First-principles data

Task: estimate the HSE06 + SOC result for holes in 2H-MoSe2.
Answer: maximum PF/τ at 300 K 6.9 ×10¹⁰ W/(m K² s), maximum PF/τ at 600 K 21 ×10¹⁰ W/(m K² s) and maximum PF/τ at 900 K 40 ×10¹⁰ W/(m K² s)

Task: estimate the r2SCAN + SOC result for electrons in MgBaTe2O7 [Ama2].
Answer: maximum PF/τ at 300 K 9.2 ×10¹⁰ W/(m K² s), maximum PF/τ at 600 K 18 ×10¹⁰ W/(m K² s) and maximum PF/τ at 900 K 24 ×10¹⁰ W/(m K² s)

Task: estimate the r2SCAN + SOC result for holes in Sn3SeS3 [P2_1/m] (remark: The undoped crystal's own electrons and holes change the coefficient by 10 μV/K or more up to 10¹⁹ per cm³ at 300 K, up to 10²⁰ at 600 K and up to 10²⁰ at 900 K, and the second set's often at heavier doping and lower temperature too. Those values, of which some even have their sign reversed, hang on the overlap, and on giving electrons and holes the same relaxation time. r2SCAN can close a real gap. HSE06 gives these bands a gap of 0.20 eV).
Answer: maximum PF/τ at 300 K 3.3 ×10¹⁰ W/(m K² s), maximum PF/τ at 600 K 4.9 ×10¹⁰ W/(m K² s) and maximum PF/τ at 900 K 6.0 ×10¹⁰ W/(m K² s)

Q: What does HSE06 + SOC give for electrons in Zn2Si2SbAs3 [C2]?
A: The maximum PF/τ at 300 K with a Seebeck coefficient of at least 100 μV/K in magnitude is 2.9 ×10¹⁰ W/(m K² s) and the maximum PF/τ at 600 K with a Seebeck coefficient of at least 100 μV/K in magnitude is 44 ×10¹⁰ W/(m K² s).

Q: What does HSE06 + SOC give for electrons in Hf4CaSr3O12 [Pm]?
A: The maximum PF/τ at 300 K is 7.5 ×10¹⁰ W/(m K² s), the maximum PF/τ at 600 K is 28 ×10¹⁰ W/(m K² s) and the maximum PF/τ at 900 K is 53 ×10¹⁰ W/(m K² s).

Task: estimate the HSE06 + SOC result for holes in BaMo2O12P2 [P2_1/c] (remark: The holes are so heavy that they may hop rather than move in bands, which the calculation assumes).
Answer: maximum PF/τ at 300 K 9.0 ×10¹⁰ W/(m K² s), maximum PF/τ at 600 K 10 ×10¹⁰ W/(m K² s) and maximum PF/τ at 900 K 11 ×10¹⁰ W/(m K² s)

Task: estimate the r2SCAN + SOC result for electrons in Ca3BO3P [P6_3/mmc].
Answer: maximum PF/τ at 300 K 18 ×10¹⁰ W/(m K² s), maximum PF/τ at 600 K 49 ×10¹⁰ W/(m K² s) and maximum PF/τ at 900 K 67 ×10¹⁰ W/(m K² s)

Q: What does HSE06 + SOC give for holes in AlGaTe3 [Cc]?
A: The maximum PF/τ at 300 K with a Seebeck coefficient of at least 100 μV/K in magnitude is 4.0 ×10¹⁰ W/(m K² s).

Q: What does r2SCAN + SOC give for holes in TaLi2O3 [C2/m] (remark: The undoped crystal's own electrons and holes change the coefficient by 10 μV/K or more up to 10¹⁸ per cm³ at 600 K and up to 10¹⁹ at 900 K, and the second set's often at heavier doping and lower temperature too. Those values hang on the gap, and on giving electrons and holes the same relaxation time. r2SCAN usually makes a gap too narrow. HSE06 gives these bands a gap of 1.46 eV)?
A: The maximum PF/τ at 300 K is 7.8 ×10¹⁰ W/(m K² s), the maximum PF/τ at 600 K is 21 ×10¹⁰ W/(m K² s) and the maximum PF/τ at 900 K is 31 ×10¹⁰ W/(m K² s).

Task: estimate the HSE06 + SOC result for holes in Ca4Te2SeS [P2/m].
Answer: maximum PF/τ at 600 K with a Seebeck coefficient of at least 100 μV/K in magnitude 7.8 ×10¹⁰ W/(m K² s) and maximum PF/τ at 900 K with a Seebeck coefficient of at least 100 μV/K in magnitude 17 ×10¹⁰ W/(m K² s)

Task: estimate the r2SCAN + SOC result for holes in Pt3NaO4 [Pm-3n] (remark: The undoped crystal's own electrons and holes change the coefficient by 10 μV/K or more up to 10²¹ per cm³ at 300 K, up to 10²¹ at 600 K and up to 10²¹ at 900 K, and the second set's often at heavier doping and lower temperature too. Those values hang on the overlap, and on giving electrons and holes the same relaxation time. r2SCAN can close a real gap).
Answer: maximum PF/τ at 300 K 0.60 ×10¹⁰ W/(m K² s), maximum PF/τ at 600 K 2.0 ×10¹⁰ W/(m K² s) and maximum PF/τ at 900 K 3.6 ×10¹⁰ W/(m K² s)

Task: estimate the HSE06 + SOC result for holes in Ba4Nb2O9 [P-3m1].
Answer: maximum PF/τ at 300 K 18 ×10¹⁰ W/(m K² s), maximum PF/τ at 600 K 30 ×10¹⁰ W/(m K² s) and maximum PF/τ at 900 K 35 ×10¹⁰ W/(m K² s)

Q: What does r2SCAN + SOC give for electrons in Th3P4-type Th3Sb4 (remark: The undoped crystal's own electrons and holes change the coefficient by 10 μV/K or more up to 10¹⁹ per cm³ at 300 K, up to 10²⁰ at 600 K and up to 10²⁰ at 900 K, and the second set's often at heavier doping and lower temperature too. Those values, of which some even have their sign reversed, hang on the gap, and on giving electrons and holes the same relaxation time. r2SCAN usually makes a gap too narrow. HSE06 gives these bands a gap of 0.07 eV)?
A: The maximum PF/τ at 600 K with a Seebeck coefficient of at least 100 μV/K in magnitude is 9.6 ×10¹⁰ W/(m K² s).

Task: estimate the r2SCAN + SOC result for electrons in ZrPbO3 [R-3c].
Answer: maximum PF/τ at 300 K 12 ×10¹⁰ W/(m K² s), maximum PF/τ at 600 K 35 ×10¹⁰ W/(m K² s) and maximum PF/τ at 900 K 57 ×10¹⁰ W/(m K² s)

Task: estimate the r2SCAN + SOC result for electrons in Sr5P4 [Cmce] (remark: The undoped crystal's own electrons and holes change the coefficient by 10 μV/K or more up to 10¹⁸ per cm³ at 900 K, and the second set's often at heavier doping and lower temperature too. Those values hang on the gap, and on giving electrons and holes the same relaxation time. r2SCAN usually makes a gap too narrow. HSE06 gives these bands a gap of 1.49 eV).
Answer: maximum PF/τ at 300 K 39 ×10¹⁰ W/(m K² s), maximum PF/τ at 600 K 56 ×10¹⁰ W/(m K² s) and maximum PF/τ at 900 K 63 ×10¹⁰ W/(m K² s)

Task: estimate the HSE06 + SOC result for electrons in CaS3O10 [P2_1/c].
Answer: maximum PF/τ at 300 K 3.3 ×10¹⁰ W/(m K² s), maximum PF/τ at 600 K 5.7 ×10¹⁰ W/(m K² s) and maximum PF/τ at 900 K 5.9 ×10¹⁰ W/(m K² s)